Computed values

formula & symmetry & system & functional & remark & result \\
\hline
hexagonal MoTe$_{2}$(0001) on cubic C(110), lattice match 2 & - & - & r2SCAN+rVV10 & - & minimum interfacial distance 3.45 angstrom \\
Ca$_{3}$C$_{3}$Br$_{2}$ & Cmcm & - & r2SCAN shifted to the HSE06 gap & - & calculated blueshift of the absorption onset from the bandgap 0.17 eV; lowest photon energy with direct absorption coefficient α$_{dir}$ ≥ 10 μm⁻¹ 2.81 eV; direct optical absorption coefficient α at λ = 589 nm 0.27 per μm; ideal PCE at 0.5 μm absorber thickness (direct transitions only) 18.0 % \\
Sr$_{2}$Fe$_{2}$Ge$_{2}$C & C2/m & - & r²SCAN & - & log-log slope of magnetic moment versus volume 0.43; incompressibility K 44.2 GPa \\
Mo$_{3}$Ag & P2/m & - & PBEsol & without LO-TO splitting & highest-frequency Γ mode without LO–TO splitting 237 1/cm \\
Hf$_{4}$CrNi$_{3}$As$_{4}$ & Pm & - & r²SCAN & - & mean atomic volume 15.3 Å^3/atom \\
2H-LaBr2 & P63/mmc & - & r2SCAN+rVV10 & - & energy above the convex hull 19 meV/atom; cohesive energy per atom 4.46 eV/atom; density 4.93 g/cm³ \\
Zr4Cu & I4/mmm & - & PBEsol & without LO-TO splitting & highest-frequency Γ mode without LO–TO splitting 205 1/cm \\
Na2NpPuN4 & P2/m & at 300 K & r²SCAN & - & median speed of the phonons responsible for heat conduction along the easiest heat-flow direction 2.6 km s⁻¹; median heat-carrier lifetime in the most thermally conductive direction 5.8 ps \\
LiAgCuF$_{6}$ & C2/c & - & HSE06 & - & calculated bandgap 2.66 eV \\
SrCa$_{2}$Ga$_{2}$Al$_{2}$ & R$\bar{3}$m & - & r²SCAN & - & shear modulus G 25.9 GPa; E 61.2 GPa; ν 0.18; density 3.30 g/cm³; incompressibility K 24.2 GPa; universal anisotropy index A^U 3.0 \\
Sc2HfAu3 & Cmmm & - & r²SCAN & - & reflectance at a wavelength of 450 nm 29 %; reflectance at a wavelength of 550 nm 34 %; reflectance at a wavelength of 633 nm 48 %; reflectance at a wavelength of 650 nm 50 % \\
scheelite-type HfGeO$_{4}$ & - & temperature: 300 & Boltzmann equation in r2SCAN & - & isotropic average of the lattice thermal conductivity tensor at room temperature (Boltzmann transport, r2SCAN meta-GGA) 12.34 W m-1 K-1; lattice thermal conductivity along the least conductive direction at room temperature (r2SCAN) 9.60 W m-1 K-1; κ$_{L}$ anisotropy (max/min) at room temperature from the r²SCAN phonon BTE 1.43; average frequency-normalised phonon linewidth at room temperature (Boltzmann transport, r2SCAN) 1.09 %; fraction of the phonon thermal conductivity carried by interband tunneling at room temperature (r2SCAN BTE) 3.01 % \\